Computed values

BEEF-vdW gives ZrMo₃Se₂Te₆ (space group No. 156) a volume per atom of 27 Å3/atom.

r2SCANh gives Ag2ZnSiSe4 (space group I-4) a volume per atom of 24 Å3/atom.